Calculated properties

Ca3PaPu2N6 (space group C2/m) by r2SCAN -> distance to the convex hull 21 meV per atom, crystal binding energy relative to isolated atoms 5.55 eV atom⁻¹, total density of states (TDOS) at E_F 0.36 per eV per atom, band value of the electronic specific heat coefficient 10.3 mJ/(mol K²), calculated density 8.29 g cm⁻³, SOC-corrected formation energy -1.590 eV atom⁻¹
Mg8Pd2Al (space group C2/m) by r2SCAN -> distance to the convex hull 120 meV per atom, crystal binding energy relative to isolated atoms 2.55 eV atom⁻¹, total density of states (TDOS) at E_F 0.33 per eV per atom, band value of the electronic specific heat coefficient 8.5 mJ/(mol K²), calculated density 3.18 g cm⁻³
Y3Mg3AuAl2 (space group P-62m) by r2SCAN -> distance to the convex hull 0.0 meV per atom, crystal binding energy relative to isolated atoms 3.63 eV atom⁻¹, total density of states (TDOS) at E_F 0.41 per eV per atom, band value of the electronic specific heat coefficient 8.73 mJ/(mol K²), calculated density 4.68 g cm⁻³, SOC-corrected formation energy -0.520 eV atom⁻¹
Ca2ZnOsO6 (space group P21/c) by r2SCAN -> distance to the convex hull 0.0 meV per atom, crystal binding energy relative to isolated atoms 5.24 eV atom⁻¹, total density of states (TDOS) at E_F 0.30 per eV per atom, band value of the electronic specific heat coefficient 7.1 mJ/(mol K²), calculated density 6.22 g cm⁻³, SOC-corrected formation energy -2.166 eV atom⁻¹
BaRhIrSi2 (space group I-4m2) by r2SCAN -> distance to the convex hull 32 meV per atom, crystal binding energy relative to isolated atoms 5.71 eV atom⁻¹, total density of states (TDOS) at E_F 0.21 per eV per atom, band value of the electronic specific heat coefficient 2.50 mJ/(mol K²), calculated density 7.88 g cm⁻³, SOC-corrected formation energy -0.915 eV atom⁻¹
Hf2Ti3As2 (space group C2/m) by r2SCAN -> distance to the convex hull 74 meV per atom, crystal binding energy relative to isolated atoms 5.44 eV atom⁻¹, total density of states (TDOS) at E_F 0.64 per eV per atom, band value of the electronic specific heat coefficient 10.64 mJ/(mol K²), calculated density 8.74 g cm⁻³, SOC-corrected formation energy -0.790 eV atom⁻¹
ScZr3Co8 (space group R3m) by r2SCAN -> distance to the convex hull 23 meV per atom, crystal binding energy relative to isolated atoms 5.14 eV atom⁻¹, total density of states (TDOS) at E_F 0.61 per eV per atom, band value of the electronic specific heat coefficient 17.3 mJ/(mol K²), calculated density 7.90 g cm⁻³
ZnGaSn2 (space group R3m) by r2SCAN -> distance to the convex hull 150 meV per atom, crystal binding energy relative to isolated atoms 2.56 eV atom⁻¹, total density of states (TDOS) at E_F 0.30 per eV per atom, band value of the electronic specific heat coefficient 2.80 mJ/(mol K²), calculated density 6.59 g cm⁻³, SOC-corrected formation energy 0.152 eV atom⁻¹
Y3PdIn3Ge2 (space group P-62m) by r2SCAN -> distance to the convex hull 6 meV per atom, crystal binding energy relative to isolated atoms 4.29 eV atom⁻¹, total density of states (TDOS) at E_F 0.43 per eV per atom, band value of the electronic specific heat coefficient 9.18 mJ/(mol K²), calculated density 7.16 g cm⁻³
Ni5SbP (space group P4/mmm) by r2SCAN -> distance to the convex hull 5 meV per atom, crystal binding energy relative to isolated atoms 4.49 eV atom⁻¹, total density of states (TDOS) at E_F 0.73 per eV per atom, band value of the electronic specific heat coefficient 12.04 mJ/(mol K²), calculated density 8.70 g cm⁻³, SOC-corrected formation energy -0.316 eV atom⁻¹
PdCrTe4 (space group C2/m) by r2SCAN+rVV10 -> distance to the convex hull 23 meV per atom, crystal binding energy relative to isolated atoms 3.38 eV atom⁻¹, total density of states (TDOS) at E_F 0.35 per eV per atom, band value of the electronic specific heat coefficient 4.92 mJ/(mol K²), calculated density 7.26 g cm⁻³, SOC-corrected formation energy -0.345 eV atom⁻¹
Sc4PdGe3 (space group Pmm2) by r2SCAN -> distance to the convex hull 71 meV per atom, crystal binding energy relative to isolated atoms 4.85 eV atom⁻¹, total density of states (TDOS) at E_F 0.59 per eV per atom, band value of the electronic specific heat coefficient 11.12 mJ/(mol K²), calculated density 5.45 g cm⁻³
LiScPu2S4 (space group P2/m) by r2SCAN -> distance to the convex hull 45 meV per atom, crystal binding energy relative to isolated atoms 5.05 eV atom⁻¹, total density of states (TDOS) at E_F 0.29 per eV per atom, band value of the electronic specific heat coefficient 5.44 mJ/(mol K²), calculated density 6.85 g cm⁻³, SOC-corrected formation energy -2.031 eV atom⁻¹
VMo2 (space group Cmcm) by r2SCAN -> distance to the convex hull 9 meV per atom, crystal binding energy relative to isolated atoms 5.43 eV atom⁻¹, total density of states (TDOS) at E_F 0.52 per eV per atom, band value of the electronic specific heat coefficient 3.69 mJ/(mol K²), calculated density 9.10 g cm⁻³
Nb12MoAl3 (space group Pmmm) by r2SCAN -> distance to the convex hull 19 meV per atom, crystal binding energy relative to isolated atoms 6.05 eV atom⁻¹, total density of states (TDOS) at E_F 0.95 per eV per atom, band value of the electronic specific heat coefficient 35.8 mJ/(mol K²), calculated density 7.68 g cm⁻³
BaCaAg4 (space group P6/mmm) by r2SCAN -> distance to the convex hull 0.0 meV per atom, crystal binding energy relative to isolated atoms 2.89 eV atom⁻¹, total density of states (TDOS) at E_F 0.30 per eV per atom, band value of the electronic specific heat coefficient 4.32 mJ/(mol K²), calculated density 6.38 g cm⁻³
Sr4Rh (space group Fdd2) by r2SCAN -> distance to the convex hull 1 meV per atom, crystal binding energy relative to isolated atoms 2.69 eV atom⁻¹, total density of states (TDOS) at E_F 0.62 per eV per atom, band value of the electronic specific heat coefficient 7.25 mJ/(mol K²), calculated density 3.38 g cm⁻³
Pt2InSn (space group P-6m2) by r2SCAN -> distance to the convex hull 1 meV per atom, crystal binding energy relative to isolated atoms 4.88 eV atom⁻¹, total density of states (TDOS) at E_F 0.34 per eV per atom, band value of the electronic specific heat coefficient 3.20 mJ/(mol K²), calculated density 12.77 g cm⁻³, SOC-corrected formation energy -0.590 eV atom⁻¹
Na3Ce2Cl8 (space group C2/m) by r2SCAN+U -> distance to the convex hull 79 meV per atom, total density of states (TDOS) at E_F 0.72 per eV per atom, band value of the electronic specific heat coefficient 22.2 mJ/(mol K²), calculated density 2.84 g cm⁻³
Ba3RuO7 (space group P4/mbm) by r2SCAN -> distance to the convex hull 136 meV per atom, crystal binding energy relative to isolated atoms 4.95 eV atom⁻¹, total density of states (TDOS) at E_F 0.18 per eV per atom, band value of the electronic specific heat coefficient 4.6 mJ/(mol K²), calculated density 6.04 g cm⁻³
Gd4CoCd (space group F-43m) by r2SCAN -> distance to the convex hull 0.0 meV per atom, crystal binding energy relative to isolated atoms 3.81 eV atom⁻¹, total density of states (TDOS) at E_F 0.66 per eV per atom, band value of the electronic specific heat coefficient 9.30 mJ/(mol K²), calculated density 8.43 g cm⁻³
Y2Fe3Ru (space group P63/mmc) by r2SCAN -> distance to the convex hull 77 meV per atom, crystal binding energy relative to isolated atoms 4.84 eV atom⁻¹, total density of states (TDOS) at E_F 0.72 per eV per atom, band value of the electronic specific heat coefficient 10.14 mJ/(mol K²), calculated density 7.21 g cm⁻³
NiPd14Au (space group Amm2) by r2SCAN -> distance to the convex hull 29 meV per atom, crystal binding energy relative to isolated atoms 4.08 eV atom⁻¹, total density of states (TDOS) at E_F 1.08 per eV per atom, band value of the electronic specific heat coefficient 40.8 mJ/(mol K²), calculated density 12.11 g cm⁻³, SOC-corrected formation energy 0.007 eV atom⁻¹
SrIr2Sn2 (space group I4/mmm) by r2SCAN -> distance to the convex hull 49 meV per atom, crystal binding energy relative to isolated atoms 4.99 eV atom⁻¹, total density of states (TDOS) at E_F 0.28 per eV per atom, band value of the electronic specific heat coefficient 3.30 mJ/(mol K²), calculated density 10.44 g cm⁻³, SOC-corrected formation energy -0.454 eV atom⁻¹